formula; space group; method; remark; result; measured
chalcopyrite copper iron sulfide; -; r2SCAN; -; "antiferromagnetic ordering temperature 718 K; molecular-field ordering temperature 1130 K; θCW -1130 K; spin-wave bandwidth 150 meV; maximum spin wave speed c_max 60 km/s; lowest spin-wave speed c_min 35 km/s"; Néel temperature 800 K (chalcopyrite, approximate)
RbCsAs2O5; P1, triclinic; DD-r²SCANH; -; calculated VBM–CBM gap 6.89 eV; -
epitaxial strontium hafnate on top of germanium(100), with 0 added O atoms; -; r²SCAN+rVV10; "an idealized interface; not checked against measurements"; "inverse interface capacitance with both electronic and lattice screening 8.6 m²/F; relaxed-ion equivalent oxide thickness change ΔEOT 3.0 angstrom"; -
KNpTe2; R-3m; r²SCAN+rVV10; -; net magnetization 1.00 μ_B/atom; -